Calculated properties

MgB4 [No. 62], n-type conduction
functional: PBEsol on HSE06 bands
remark: The mobility isn't shown to be converged with the carriers' mesh of wavevectors; The power factor isn't converged with the carriers' mesh of wavevectors
effective DOS N_eff (T = 300 K): 5.9 ×10¹⁹ per cm³
modelled thermopower at 300 K for a carrier density of 1 × 10¹⁸ cm⁻³: -520 μV K⁻¹
PF_max (model, 300 K): 23 μW/(cm K²)
high-frequency dielectric constant: 10.8
static dielectric constant ε_0: 22.0
ħω_max: 141 meV